Q: What does r2SCAN give for ScFeRuP₂ in I4̄m2, No. 119?
A: The average Bader volume of Sc is 10.8 Å3, the average Bader volume of Fe is 11.4 Å3, the average Bader volume of Ru is 15.8 Å3 and the average Bader volume of P is 15.3 Å3.

Q: What does r²SCAN with HSE06 band edges give for LaB6 on AlN(000-1) (remark: this method failed its lab check)?
A: The φBn is 2.58 eV and the φBp is 3.03 eV.

Task: estimate the r²SCAN + SOC result for TlMnSbI₆ in P312, No. 149.
Answer: magnetic anisotropy constant K -0.041 MJ/m³ and anisotropy energy E_ani -0.094 meV per magnetic atom

Q: What does v2-sregTM give for ordered Al₀.₅Ga₀.₅Te in P4/nmm, No. 129 (remark: doubtful: the k-mesh, or the interpolation on it, may be too coarse)?
A: The DOS near EF (about ±0.2 eV) is 0.433 states/eV per atom.